compound  space group  theory  result
Ag3Rb5  No. 156  DFT (PBE)  unit cell volume 476.1 Å³; number of atoms in the cell 8; volume per atom 59.51 Å³
ordered Mg0.2Cd0.8S0.8Te0.2  No. 160  r2SCAN+SOC  volume of the unit cell (hexagonal axes) 797.4 Å³; number of atoms in the cell 30
LaPd12Y3  No. 123  DFT (r2SCAN)  unit cell volume (Z = 1) 280.0 Å³
NaCl-type praseodymium arsenide  -  DFT (PBEsol)  unit-cell volume (Z = 4) 216.6 Å³
Cs6Ta3Ni3Zn4As10  P-4m2  r2SCAN+rVV10  conventional cell volume (26 atoms) 701.0 Å³
Br6CsI  No. 166  DFT-LDA  cell volume (hexagonal axes) 790.7 Å³; number of atoms in the cell 24
La2SrTe4  No. 122  DFT (r2SCAN)  unit cell volume 943.0 Å³; number of atoms in the cell 28
K2PdS2  No. 36  DFT (PBEsol)  volume of the conventional unit cell (Z = 4) 485.9 Å³